Computed values

compound  space group  system  functional  formation energy with Fermi level at valence band top (charge +2) [eV]  formation energy with Fermi level at valence band top (charge +1) [eV]  formation energy with Fermi level at valence band top (charge 0) [eV]  formation energy with Fermi level at valence band top (charge -1) [eV]  formation energy with Fermi level at valence band top (charge -2) [eV]  formation energy with Fermi level at valence band top (charge -4) [eV]
Ti₂CaSrO₆  Pmc2₁  titanium-site vacancy, under the most favorable growth conditions for the defect  r²SCAN with HSE06 band edges  2.77  4.03  5.29  6.93  8.81  11.03